| formula | case | theory | peak relaxation-time-normalized power factor at 300 K [×10¹⁰ W/(m K² s)] | peak relaxation-time-normalized power factor at 600 K [×10¹⁰ W/(m K² s)] | peak relaxation-time-normalized power factor at 900 K [×10¹⁰ W/(m K² s)] |
|---|---|---|---|---|---|
| pyrochlore In2Si2O7 | n-type carriers | r2SCAN + spin-orbit coupling | 2.3 | 6.3 | 11 |